DFT results

r2SCAN+U shifted to the HSE06 gap gives orthorhombic Ti3O4 [Fmm2] a refractive index na at 589 nm of 2.52, a nb(589 nm) of 5.23 and a refractive index along the c axis at 589 nm of 2.48.
r2SCAN shifted to the HSE06 gap predicts that monoclinic Re3S4Br [P21/c] has a nb(589 nm) of 3.07, a 589 nm index of refraction with vibration direction nearly normal to (001) of 3.08 and a refractive index at 589 nm in a direction 5° from the a axis of 3.30.
r2SCAN+rVV10 shifted to the HSE06 gap gives CsNaPaCl6 [P-31c] a n(E ⊥ c) at 589 nm of 1.59 and a refractive index along the c axis at 589 nm of 1.58.
r2SCAN+rVV10 shifted to the HSE06 gap predicts that rhombohedral Rb2K2CdAs2 [R-3m] has a n(E ⊥ c) at 589 nm of 2.51 and a refractive index along the c axis at 589 nm of 3.61.
r2SCAN shifted to the HSE06 gap predicts that monoclinic FrTlF2 [C2/m] has a refractive index at 589 nm at 41° to the c axis of 1.79, a nb(589 nm) of 1.80 and a refractive index at 589 nm in a direction 14° from the a axis of 1.81.
r2SCAN+rVV10 shifted to the HSE06 gap predicts that Tl3La2YS6 [C2/m] has a refractive index na at 589 nm of 2.69, a nb(589 nm) of 2.70 and a refractive index along c* at a wavelength of 589 nm of 2.73.
r2SCAN+rVV10 shifted to the HSE06 gap gives YAsS3 [Ama2] a refractive index na at 589 nm of 2.57, a nb(589 nm) of 2.77 and a refractive index along the c axis at 589 nm of 2.75.
r2SCAN+rVV10 shifted to the HSE06 gap predicts that orthorhombic CoVSe3 [Ama2] has a refractive index na at 589 nm of 2.78, a nb(589 nm) of 3.51 and a refractive index along the c axis at 589 nm of 2.77.
r2SCAN+U shifted to the HSE06 gap gives monoclinic KCoFe(PO4)2 [P21/c] a refractive index at 589 nm for light polarized almost perpendicular to the bc plane of 1.73, a nb(589 nm) of 1.75 and a refractive index at 589 nm at 4° to the c axis of 1.77.
r2SCAN+rVV10 shifted to the HSE06 gap gives triclinic C12H12BF2N3O [P-1] a refractive index at 589 nm at 11° to the c axis of 1.52, an index of refraction at 589 nm for light polarized almost perpendicular to the ac-plane of 1.92 and a refractive index at 589 nm in a direction 29° from the a axis of 2.22.
r2SCAN+rVV10 shifted to the HSE06 gap gives monoclinic RbFeZrSe3 [P21/m] a refractive index at 589 nm at 28° to the c axis of 2.54, a refractive index at 589 nm in a direction 52° from the a axis of 3.19 and a nb(589 nm) of 3.53.
r2SCAN+rVV10 shifted to the HSE06 gap predicts that orthorhombic Cs2CuPS4 [Fddd] has a refractive index na at 589 nm of 2.18, a nb(589 nm) of 2.02 and a refractive index along the c axis at 589 nm of 2.00.
r2SCAN+U shifted to the HSE06 gap gives monoclinic CaFeF4 [C2/c] a 589 nm index of refraction with vibration direction nearly normal to (001) of 1.51, a nb(589 nm) of 1.51 and a refractive index at 589 nm in a direction 4° from the a axis of 1.53.
r2SCAN+rVV10 shifted to the HSE06 gap gives triclinic C24H23BrO3 [P1] a refractive index at 589 nm at 33° to the c axis of 1.64, a refractive index at 589 nm in a direction 18° from the a axis of 1.82 and a refractive index for 589 nm light polarised at an angle of 40° to the b-axis of 1.98.
r2SCAN+U shifted to the HSE06 gap gives triclinic Mn3Sn(PO4)6 [P1] a refractive index for 589 nm light polarised at an angle of 56° to the b-axis of 1.47, a refractive index at 589 nm at 25° to the c axis of 2.27 and a refractive index at 589 nm in a direction 17° from the a axis of 2.51.
r2SCAN shifted to the HSE06 gap predicts that monoclinic Zr2(PO4)2(SeO4) [Cc] has a refractive index at 589 nm in a direction 44° from the a axis of 1.67, a nb(589 nm) of 1.69 and a refractive index at 589 nm at 10° to the c axis of 1.69.
r2SCAN+rVV10 shifted to the HSE06 gap gives monoclinic C16H8Br2O4 [C2/c] a refractive index at 589 nm at 28° to the c axis of 1.62, a nb(589 nm) of 1.90 and a refractive index at 589 nm in a direction 11° from the a axis of 2.05.
r2SCAN shifted to the HSE06 gap predicts that tetragonal KSbBr2F4 [P42/m] has a n(E ⊥ c) at 589 nm of 1.59 and a refractive index along the c axis at 589 nm of 1.49.
r2SCAN shifted to the HSE06 gap gives trigonal KLa(SO4)2·H2O [P3221] a n(E ⊥ c) at 589 nm of 1.56 and a refractive index along the c axis at 589 nm of 1.60. As measured, KLa(SO4)2(H2O) (P21/c) has a refractive index of 1.59 (single crystal, at 488 nm, middle principal value, 298 K) and a refractive index of 1.584 (single crystal, at 591 nm, middle principal value, 298 K).
r2SCAN+rVV10 shifted to the HSE06 gap predicts that monoclinic K2MgSn2S6 [C2/m] has a refractive index along c* at a wavelength of 589 nm of 2.25, a nb(589 nm) of 2.42 and a refractive index na at 589 nm of 2.42.
r2SCAN shifted to the HSE06 gap gives monoclinic Li5SiP3 [Cc] a refractive index along the c axis at 589 nm of 2.70, a nb(589 nm) of 3.01 and an index of refraction for 589 nm light polarized perpendicular to the bc-plane of 3.14.
r2SCAN+U+rVV10 shifted to the HSE06 gap gives trigonal TiVBr6 [P-31m] a n(E ⊥ c) at 589 nm of 2.21 and a refractive index along the c axis at 589 nm of 0.17.
r2SCAN shifted to the HSE06 gap gives monoclinic PmCuMgSe3 [P21/m] a refractive index at 589 nm in a direction 31° from the a axis of 2.89, a nb(589 nm) of 3.04 and a refractive index at 589 nm at 18° to the c axis of 3.09.
r2SCAN shifted to the HSE06 gap predicts that monoclinic BaYBO4 [P21/m] has an index of refraction for 589 nm light polarized perpendicular to the bc-plane of 1.88, a nb(589 nm) of 1.88 and a refractive index along the c axis at 589 nm of 1.91.